First-principles data

When C49-TiSi2 is calculated with SevenNet-0 (machine-learned potential), the cell volume (12 atoms) is 172.2 Å³ and the volume per atom is 14.35 Å³.
When ZrTiPt2Si2 in P-4m2 is calculated with LAK, the cell volume is 109.6 Å³ and the number of atoms in the cell is 6.